DFT results

PBEsol predicts that RuNiGe4 in R-3m has a unit cell volume (hexagonal axes, 18 atoms) of 286.8 Å³ and a volume per atom of 15.94 Å³. PBE+U gives GdNi10Si2 in Immm a volume of the conventional unit cell of 314.1 Å³ and a number of formula units Z of 2. r2SCAN+D4 predicts that astatine bromide (AtBr) in Cmc2_1 has a volume of the conventional unit cell (8 atoms) of 346.1 Å³ and a volume per atom of 43.26 Å³. mBEEF predicts that TaNbC in Cm has a unit cell volume of 244.9 Å³, a number of formula units Z of 6 and a volume per atom of 13.61 Å³.